DFT results

Q: What does LDA give for VHf<sub>2</sub>S<sub>6</sub> (#148) (pressure: 2 GPa)?
A: The spin polarisation near the Fermi level is 90.52 % and the largest spin moment on one atom is 0.885 μB.

Task: estimate the r2SCAN result for CaGaGe (Pnma).
Answer: resistivity times mean free path along worst axis 55.7 ×10⁻¹⁶ Ω m²

Task: estimate the r2SCAN+rVV10 result for Fm-3m Au(100) on Fm-3m RbCl(100).
Answer: shortest distance across 2.85 Å and interface dipole 1.40 eV

Task: estimate the r2SCAN result for Sr3AlSi3 (C2/m) (remark: metallic, and in good metals electrons carry most of the heat).
Answer: bulk over shear modulus 1.38, longitudinal sound speed 5.06 km/s, transverse sound speed 3.07 km/s, mean sound speed 3.39 km/s, Debye temperature 340 K and minimum lattice thermal conductivity 0.71 W/(m K)

Q: What does PBEsol give for TlLiC (#216) (remark: without LO-TO splitting)?
A: The highest zone-center phonon frequency is 328 cm-1.

Task: estimate the r2SCAN+rVV10 result for RbCdP (P63/mmc).
Answer: electrons per atom (filled shells, Rb 4p) 6.0, band centre from the valence band top (filled shells, Rb 4p) -11.81 eV, electrons per atom (filled shells, Cd 4d) 10, band centre from the valence band top (filled shells, Cd 4d) -8.74 eV, electrons per atom (filled shells, P 3p) 4.7 and band centre from the valence band top (filled shells, P 3p) -1.79 eV

Q: What does r2SCAN give for MoW<sub>2</sub>Ta<sub>3</sub> (#123)?
A: The interband ε2 (3 eV) is 18 and the interband ε2 (5 eV) is 21.

Q: What does r2SCAN with HSE06 band edges give for In on Si's site in beta-Si3N4 (P63/m) (remark: further charges may be stable)?
A: The emission width at 300 K (electron capture at charge 0) is 0.64 eV.

Task: estimate the r2SCAN+rVV10 result for C<sub>10</sub>H<sub>8</sub>CoN<sub>2</sub>S<sub>2</sub> (#15).
Answer: electrons per atom (filled shells, C 2p) 2.7, band centre from the valence band top (filled shells, C 2p) -5.68 eV, electrons per atom (filled shells, S 3p) 4.4 and band centre from the valence band top (filled shells, S 3p) -2.52 eV

Task: estimate the r2SCAN+rVV10 result for a-Zr<sub>0.63</sub>Al<sub>0.22</sub>Si<sub>0.08</sub>Hf<sub>0.07</sub>O<sub>1.89</sub> (remark: a learned potential made the glass; this method failed its lab check; its conductivities tend to be low).
Answer: Allen-Feldman thermal conductivity (100 K) 0.460 W/(m K), Allen-Feldman thermal conductivity (150 K) 0.663 W/(m K), Allen-Feldman thermal conductivity (200 K) 0.812 W/(m K), Allen-Feldman thermal conductivity (250 K) 0.919 W/(m K), Allen-Feldman thermal conductivity (400 K) 1.09 W/(m K) and Allen-Feldman thermal conductivity (500 K) 1.14 W/(m K)

Task: estimate the r2SCAN+rVV10 result for the PrH<sub>2</sub>(111)/YN(100) interface.
Answer: shortest distance across 2.29 Å and interface dipole 0.19 eV

Q: What does r2SCAN+rVV10 give for a vertical LaOBr/PtS<sub>2</sub> heterostructure of monolayers?
A: The binding energy is 11.7 meV/Å², the spacing is 3.36 Å and the interface dipole is -0.113 eV.

Q: What does r2SCAN give for CuAsS<sub>2</sub> (#62)?
A: The formation energy is -0.22 eV/atom.

Task: estimate the PBEsol+DMFT at 600 K with a fixed double counting, paramagnetic result for MnLuSi (#62).
Answer: paramagnet's gap by DMFT 0.0 eV, largest instantaneous local moment along one axis by DMFT 3.26 μB and paramagnet's largest lasting local moment along one axis by DMFT 2.96 μB

Q: What does r2SCAN give for MnZn<sub>2</sub>AgSe<sub>4</sub> (#121)?
A: The nearest neighbours (Zn–Se) is 2.45 Å, the nearest neighbours (Mn–Se) is 2.47 Å and the nearest neighbours (Ag–Se) is 2.61 Å.

Task: estimate the r2SCAN+U result for Cs<sub>2</sub>CuSe<sub>2</sub>O<sub>8</sub> (#2).
Answer: field gradient Vzz (Cs) 7.05 ×10²¹ V/m², field gradient's asymmetry (Cs) 0.87, quadrupole coupling size (Cs) 0.585 MHz, highest NQR line (Cs) 0.115 MHz, field gradient Vzz (Cu) -9.36 ×10²¹ V/m² and field gradient's asymmetry (Cu) 0.07

Q: What does TM give for Bi<sub>4</sub>MgO<sub>8</sub> (#2)?
A: The hole mass (harmonic mean over directions) is 1.251 m_e and the median energy of the optical transitions is 5.067 eV.

Task: estimate the LDA result for a (10-11)-oriented surface of Co<sub>2</sub>Sb<sub>3</sub> (#167) (film thickness 5.2 Å).
Answer: density of states within about 0.2 eV of the Fermi level 1.171 states/eV per atom

Task: estimate the r2SCAN result for Ga<sub>2</sub>RuHf<sub>2</sub> (#127).
Answer: states at Fermi level with spin-orbit coupling 0.33 per eV per atom

Q: What does r2SCAN shifted to the HSE06 gap + SOC give for BiLi<sub>3</sub>Br<sub>6</sub> (#5)?
A: The onset of direct absorption at 1 per μm is 3.22 eV, the calculated onset above band gap is 0.10 eV, the onset of direct absorption at 10 per μm is 3.26 eV, the direct absorption at 589 nm is 0.00 per μm and the efficiency of an ideal solar cell 0.5 μm thick by direct absorption is 2.6 %.

Task: estimate the r2SCAN result for LaAs<sub>2</sub>O<sub>4</sub>I (#123).
Answer: density 5.979 g/cm³, mean distance to the nearest neighbour 2.295 Å, lattice constant a 3.768 Å, lattice constant c 9.383 Å and mean distance from the As site to its 4 nearest neighbours 2.067 Å

Q: What does r2SCAN+rVV10 with HSE06 band edges give for a film of Rh(001) on Sc<sub>2</sub>Si<sub>2</sub>O<sub>7</sub>(111) (thortveitite structure)?
A: The electron barrier is 2.68 eV.

Task: estimate the r2SCAN result for CoUGe (#62) (remark: metallic, and in good metals electrons carry most of the heat).
Answer: bulk over shear modulus 2.02, longitudinal sound speed 3.88 km/s, transverse sound speed 2.12 km/s, mean sound speed 2.36 km/s, Debye temperature 270 K and minimum lattice thermal conductivity 0.67 W/(m K)

Q: What does PBEsol+D3 give for AlGa<sub>2</sub>In<sub>3</sub>P<sub>6</sub> (#6) (under +2.25% shear between [010] and [100])?
A: The mean electron effective mass is 0.10 m_e.